Computed values

Ag2PtO3 (C2/m) by DFT (r2SCAN) → volume of the unit cell 333.4 Å³, number of formula units Z 4
ErAs (erbium arsenide) (#225) by DFT (PBE) → volume of the conventional unit cell (8 atoms) 198.2 Å³
Al3Nb12Ta (#47) by DFT (r2SCAN) → unit cell volume (16 atoms) 282.4 Å³
Al3LaC3 (#194) by PET-MAD-S 1.6 (machine-learned potential) → unit cell volume 188.1 Å³, number of atoms in the cell 14, volume per atom 13.44 Å³